Simulation summary

- triclinic C27H41NO8S [P1, triclinic]: r2SCAN+rVV10 minimum H–N interatomic distance 1.02 Å, minimum C–H interatomic distance 1.08 Å, minimum C–O interatomic distance 1.21 Å, dNN(C–C) 1.34 Å, minimum O–S interatomic distance 1.49 Å